DFT results

r2SCAN run on C15 SrPt2 finished: stiffness matrix element C11 = 189 GPa, stiffness matrix element C12 = 101 GPa, stiffness matrix element C44 = 62.4 GPa
r2SCAN run on Zr4SnC2S (space group P-6m2) finished: (ρλ)_max (worst transport axis) = 44.2 ×10⁻¹⁶ Ω m²
r2SCAN run on LiAu5 (space group Cmmm) finished: Au 5d PDOS at EF (states/eV/Au atom) = 0.084
PBEsol run on ordered In0.875Ga0.125P0.25As0.75 (space group Pmm2) finished: formation energy from the elements = -0.20 eV per atom
r2SCAN+U run on Tl2HgPu3O12 (space group P-1) finished: EFG tensor eigenvalue Vzz for Tl = 12.5 ×10²¹ V/m², EFG asymmetry parameter η at the Tl site = 0.73
r2SCAN+rVV10 run on Pt4P2O9 (space group Pnma) finished: electron effective mass = 0.81 mₑ
HSE06 run on ThS2Cl2 (space group C2/m) finished: computed electronic band gap = 2.98 eV
r2SCAN run on CoNi4Pt7 (space group P-1) finished: per-atom electron population of the occupied Co(3d) states = 7.6, normalized first moment of the occupied Co 3d projected density of states about EF = -2.68 eV, per-atom electron population of the occupied Ni(3d) states = 8.7, normalized first moment of the occupied Ni 3d projected density of states about EF = -2.10 eV, per-atom electron population of the occupied Pt(5d) states = 9.0, normalized first moment of the occupied Pt 5d projected density of states about EF = -3.72 eV
r2SCAN+rVV10 run on ordered Hg0.2Zn0.8Te0.6Se0.4 (space group P1) finished: computed Eg^dir = 1.18 eV
PET-MAD-S 1.6+D3(BJ) (machine-learned potential) run on GaB3N4 (space group Imm2) (remark: without LO-TO splitting) finished: ω_max(Γ) = 1595 1/cm
r2SCAN+rVV10 run on RbTlBiBr6 (space group P312) finished: mh (∥ ab) = 12 mₑ
r2SCAN run on Ba2Mg (space group P4/mmm) finished: atomic volume = 50.6 Å^3/atom
PBEsol run on WCu3 (space group Pm-3m) finished: lowest zone-center optical phonon frequency (negative if imaginary) = 121.7 1/cm
r2SCAN run on Zr4NiSi (space group I422) finished: average net Bader charge per Zr atom = 0.80 e, average net Bader charge per Ni atom = -1.42 e, average net Bader charge per Si atom = -1.77 e
PET-MAD-S 1.6 (machine-learned potential) run on Ti3Nb3Si2 (space group P2_1/m), 2 + 2 superlattice finished: formation energy from the elements = -0.35 eV per atom
r2SCAN run on Cr3Si-type Zr3Hg finished: rigidity modulus = 63.4 GPa, modulus of elasticity in tension = 160 GPa, Poisson's ratio = 0.26, calculated density = 9.04 g/cm^3, bulk modulus (K) = 110 GPa, universal elastic anisotropy index = 0.25
r2SCAN run on pyrochlore terbium tin oxide (331) (remark: may be polar) finished: E_surf = 1.58 J m-2
r2SCAN run on Ca2MgIn2 (space group C2/m) finished: unscreened plasma energy of the conduction electrons = 3.51 eV, lowest bare plasma energy over all polarisations = 2.89 eV, ħω of the lowest plasmon = 10.80 eV, Q_LSP (−ε′/ε″) at 633 nm = 0.65, percentage of solar radiation absorbed by an opaque slab = 38 %, fraction of daylight transmitted by a 10-nm-thick film = 34 %
r2SCAN run on Sr6La3Cu3Ti3O20 (space group Cm) finished: per-atom electron population of the occupied Ti(3d) states = 2.0, occupied Ti 3d band centre relative to the VBM = -4.24 eV, per-atom electron population of the occupied O(2p) states = 5.0, occupied O 2p band centre relative to the VBM = -2.95 eV
HSE06 run on ordered Rb0.5Na0.5CaI3 (space group C2/m) finished: computed Eg^dir = 4.70 eV
r2SCAN run on TiCuSn (space group P6_3/mmc) finished: interband imaginary permittivity ε″ at 3 eV = 16, interband imaginary permittivity ε″ at 5 eV = 14
r2SCAN run on ordered K1.5Li0.5HfS3 (space group C2/m) finished: effective mass of holes in the a direction = 0.71 mₑ, b-axis hole mass mh,b = 0.75 mₑ, hole effective mass mh* normal to the (001) plane = 5.7 mₑ
r2SCAN run on Ag2Cu3In (space group P3m1), Mg-for-Ag substitution (Mg_Ag) (site 3 of 4), 1 in 16 finished: density of states within about 0.4 eV of the Fermi energy = 0.303 states/eV per atom
r2SCAN run on TaMo5 (space group C2/m) finished: EFG tensor eigenvalue Vzz for Ta = -3.13 ×10²¹ V/m², EFG asymmetry parameter η at the Ta site = 0.60, unsigned quadrupole coupling constant (QCC) of Ta = 240 MHz, max. NQR freq. (Ta) = 49.5 MHz